TaLi8O6 (P-1) by r²SCAN -> cell volume V (Z = 1) 129.5 Å³
MgSrAsBr (P4/nmm) by MACE-MPA-0 (machine-learned potential) -> unit cell volume 227.0 Å³, number of atoms in the cell 8